Within r2SCAN+rVV10, ordered MgTe0.2Se0.8 [P3m1] is found to have a C_V at 50 K of 15.2 J/(mol K), a C_V at 100 K of 29.0 J/(mol K), a C_V at 200 K of 42.0 J/(mol K), a C_V at 298 K of 46.0 J/(mol K), a C_V at 600 K of 48.8 J/(mol K) and a C_V at 1000 K of 49.6 J/(mol K). BaYbCdSb2 [Cmc21] was studied in r2SCAN+rVV10, where its hull distance equals 0.0 meV/atom, its E_coh equals 3.33 eV per atom, its density of states at the Fermi energy equals 0.26 per eV per atom, its bare linear specific-heat coefficient γ_b equals 3.10 mJ/(mol K²), its D_calc equals 6.87 g cm⁻³ and its formation energy per atom including spin-orbit coupling equals -1.042 eV per atom. Ta12O29 [C2/m] was studied in DFT (r2SCAN), where its hull distance equals 19 meV/atom, its E_coh equals 7.38 eV per atom, its density of states at the Fermi energy equals 0.22 per eV per atom, its bare linear specific-heat coefficient γ_b equals 20.9 mJ/(mol K²), its D_calc equals 7.65 g cm⁻³ and its formation energy per atom including spin-orbit coupling equals -3.037 eV per atom. Within DFT (r2SCAN), CuPd3Te6 [R3] is found to have a hull distance of 79 meV/atom, an E_coh of 3.20 eV per atom, a density of states at the Fermi energy of 0.52 per eV per atom, a bare linear specific-heat coefficient γ_b of 12.2 mJ/(mol K²), a D_calc of 7.74 g cm⁻³ and a formation energy per atom including spin-orbit coupling of -0.221 eV per atom. Within DFT (r2SCAN), BiZrO4 [P-1] is found to have a phonon entropy at 50 K of 10.8 J/(mol K), a phonon entropy at 100 K of 36.0 J/(mol K), a phonon entropy at 200 K of 87.6 J/(mol K), a phonon entropy at 298 K of 131.4 J/(mol K), a phonon entropy at 600 K of 223.2 J/(mol K) and a phonon entropy at 1000 K of 297.0 J/(mol K). YAu3 [Pmmn] was studied in DFT (r2SCAN), where its hull distance equals 0.0 meV/atom, its E_coh equals 4.36 eV per atom, its density of states at the Fermi energy equals 0.32 per eV per atom, its bare linear specific-heat coefficient γ_b equals 3.00 mJ/(mol K²), its D_calc equals 14.24 g cm⁻³ and its formation energy per atom including spin-orbit coupling equals -0.760 eV per atom. Sr3(BO3)2 [R-3c] was studied in r2SCAN, harmonic, where its r2SCAN vibrational entropy at 298 K equals 222 J/(mol K), its highest Γ-point phonon frequency without LO-TO splitting (r2SCAN) equals 1238 cm^-1, its r²SCAN minimum phonon frequency (negative if imaginary, otherwise set to 0) equals 0 cm^-1, its r2SCAN-calculated lowest optical vibrational frequency at Γ (minus sign for imaginary modes) equals 48 cm^-1, its r²SCAN mean phonon frequency equals 447 cm^-1 and its zero-point energy (r2SCAN) equals 83.2 meV/atom. La2CoSn [R3m] (-0.8% biaxial strain parallel to (11-20)) was studied in PBEsol+DMFT, where its Sommerfeld coefficient equals 15.104 mJ/(mol K²). Sr2CuO3 [Immm] (-1.5% biaxial strain parallel to (100)) was studied in PBEsol+DMFT, where its Sommerfeld coefficient equals 2.658 mJ/(mol K²). Within DFT (r2SCAN), BaMg11Au [C2/m] is found to have a hull distance of 31 meV/atom, an E_coh of 2.02 eV per atom, a density of states at the Fermi energy of 0.45 per eV per atom, a bare linear specific-heat coefficient γ_b of 13.8 mJ/(mol K²), a D_calc of 3.18 g cm⁻³ and a formation energy per atom including spin-orbit coupling of -0.154 eV per atom. V3Sn [Pm-3n] was studied in DFT (r2SCAN), where its hull distance equals 0.0 meV/atom, its E_coh equals 4.47 eV per atom, its density of states at the Fermi energy equals 0.18 per eV per atom, its bare linear specific-heat coefficient γ_b equals 1.68 mJ/(mol K²), its D_calc equals 7.10 g cm⁻³ and its formation energy per atom including spin-orbit coupling equals -0.147 eV per atom. In the lab, it shows a formation enthalpy of -66.9 kJ/mol (cubic, 298 K). Ca2LaZn3 [P4/mmm] was studied in DFT (r2SCAN), where its hull distance equals 34 meV/atom, its E_coh equals 2.35 eV per atom, its density of states at the Fermi energy equals 0.74 per eV per atom, its bare linear specific-heat coefficient γ_b equals 10.50 mJ/(mol K²) and its D_calc equals 4.57 g cm⁻³. Within r2SCAN, quasi-harmonic to first order, at constant pressure, with the electrons' part, if any, Ta5Sb4 [I4/m] is found to have a C_P (r²SCAN, T = 300 K) of 220.5 J/(mol K). Within DFT (r2SCAN), La2AuGe3 [C2/m] is found to have a hull distance of 0.0 meV/atom, an E_coh of 4.71 eV per atom, a density of states at the Fermi energy of 0.49 per eV per atom, a bare linear specific-heat coefficient γ_b of 7.02 mJ/(mol K²), a D_calc of 8.02 g cm⁻³ and a formation energy per atom including spin-orbit coupling of -0.903 eV per atom. Within harmonic phonons in HSE06 (as a correction to r2SCAN's), KCuS2 [Cmcm] (element: Cu) is found to have an upper-to-lower edge frequency ratio of the lowest phonon band gap (HSE06, 1 if no gap) of 1.34, a vibrational zero-point energy (ZPE) with the HSE06 hybrid functional of 34.6 meV/atom, a S_vib (298 K, HSE06) of 141.2 J/(mol K), a heat capacity at 298 K in the harmonic approximation (HSE06) of 91.2 J/(mol K), an average vibrational frequency of Cu (HSE06) of 208 cm^-1 and a ⟨F⟩_Cu (HSE06) of 237 N/m. Ti2ZnN [Cmcm] was studied in PBEsol+DMFT at 600 K with a fixed double counting, where its smaller of the magnetic-ion shares of the valence and conduction band edge states in DMFT, taken as 0 when no gap exists or a wide band sets it equals 0.00 % and its electronic heat capacity coefficient by DMFT equals 6.08 mJ/(mol K²). Within DFT (r2SCAN), Co2HfGe [Fm-3m] is found to have a hull distance of 40 meV/atom, an E_coh of 5.36 eV per atom, a density of states at the Fermi energy of 0.17 per eV per atom, a bare linear specific-heat coefficient γ_b of 1.60 mJ/(mol K²), a D_calc of 11.36 g cm⁻³ and a formation energy per atom including spin-orbit coupling of -0.435 eV per atom. Within r2SCAN+rVV10, CuTeSe2 [Cm] is found to have a hull distance of 96 meV/atom, an E_coh of 3.02 eV per atom, a density of states at the Fermi energy of 0.28 per eV per atom, a bare linear specific-heat coefficient γ_b of 2.64 mJ/(mol K²), a D_calc of 5.76 g cm⁻³ and a formation energy per atom including spin-orbit coupling of -0.014 eV per atom. Within DFT (r2SCAN), AgZn2Ga4 [P1] is found to have a hull distance of 104 meV/atom, an E_coh of 2.37 eV per atom, a density of states at the Fermi energy of 0.30 per eV per atom, a bare linear specific-heat coefficient γ_b of 4.90 mJ/(mol K²) and a D_calc of 7.01 g cm⁻³. Cd3Tl2Sb3 [C2/m] was studied in r2SCAN+rVV10, where its C_V at 50 K equals 129.6 J/(mol K), its C_V at 100 K equals 174.4 J/(mol K), its C_V at 200 K equals 192.8 J/(mol K), its C_V at 298 K equals 196.0 J/(mol K), its C_V at 600 K equals 198.4 J/(mol K) and its C_V at 1000 K equals 199.2 J/(mol K). Within DFT (r2SCAN), Y2NiPt [P21/m] is found to have a hull distance of 15 meV/atom, an E_coh of 5.49 eV per atom, a density of states at the Fermi energy of 0.66 per eV per atom, a bare linear specific-heat coefficient γ_b of 6.28 mJ/(mol K²), a D_calc of 8.45 g cm⁻³ and a formation energy per atom including spin-orbit coupling of -0.835 eV per atom. Within DFT (r2SCAN), V3GaN [Pm-3m] is found to have a hull distance of 72 meV/atom, an E_coh of 5.03 eV per atom, a density of states at the Fermi energy of 0.71 per eV per atom, a bare linear specific-heat coefficient γ_b of 8.30 mJ/(mol K²) and a D_calc of 6.35 g cm⁻³. Ag2GeTeO6 [R3] was studied in DFT (r2SCAN), where its phonon entropy at 50 K equals 31 J/(mol K), its phonon entropy at 100 K equals 79 J/(mol K), its phonon entropy at 200 K equals 162 J/(mol K), its phonon entropy at 298 K equals 231 J/(mol K), its phonon entropy at 600 K equals 381 J/(mol K) and its phonon entropy at 1000 K equals 502 J/(mol K). Within r2SCAN+rVV10, non-crystalline 56.2Nb2O5·21.9GeO2·21.9ZrO2 (remark: a learned potential made the glass) is found to have a vibrational entropy S_vib at room temperature of 2.35 k_B per atom and an E_ZPE of 72.2 meV/atom.